First-principles data

With DFT-r2SCAN, we obtain for Co$_{2}$Hf$_{3}$Rh (space group No. 123) an unscreened Drude plasma energy of 4.38 eV, a smallest principal value of unscreened ħω_p of 3.00 eV, an energy of the lowest plasmon mode of 15.71 eV, an opaque-surface solar absorptance α$_{sol}$ of 48 %, a visible light transmission (VLT) through a 10 nm film of 31 % and a hyperbolic bandwidth of 0.00 eV. With DFT-r2SCAN, we obtain for ScNi2Cu3 (space group P6/mmm) a resistivity–mean free path product along the worst axis of 13.9 ×10⁻¹⁶ Ω m².